Computed values

According to r²SCAN shifted to the HSE06 gap, La4 O11 Rh4 (Pm) has a calculated blueshift of the absorption onset from the bandgap of 0.04 eV, a direct optical absorption onset E_onset at 10 μm⁻¹ of 0.53 eV, a linear absorption coefficient (direct transitions, 589 nm) of 36 per μm and an ideal PCE at 0.5 μm absorber thickness (direct transitions only) of 13.6 %.

According to r²SCAN+rVV10 shifted to the HSE06 gap, O8 Rh1 Tc2 (C2/m) has a calculated blueshift of the absorption onset from the bandgap of 0.00 eV, a direct optical absorption onset E_onset at 10 μm⁻¹ of 0.35 eV, a linear absorption coefficient (direct transitions, 589 nm) of 34 per μm and an ideal PCE at 0.5 μm absorber thickness (direct transitions only) of 5.8 %.

At the r²SCAN+U shifted to the HSE06 gap level, Cr1 Li4 O12 W3 (P1) shows a calculated blueshift of the absorption onset from the bandgap of 0.34 eV, a direct optical absorption onset E_onset at 10 μm⁻¹ of 1.83 eV, a linear absorption coefficient (direct transitions, 589 nm) of 9.3 per μm and an ideal PCE at 0.5 μm absorber thickness (direct transitions only) of 23.0 %.

At the r²SCAN shifted to the HSE06 gap level, Cu3 O16 P4 Sn1 (Pm) shows a calculated blueshift of the absorption onset from the bandgap of 0.10 eV, a direct optical absorption onset E_onset at 10 μm⁻¹ of 1.55 eV and an ideal PCE at 0.5 μm absorber thickness (direct transitions only) of 28.8 %.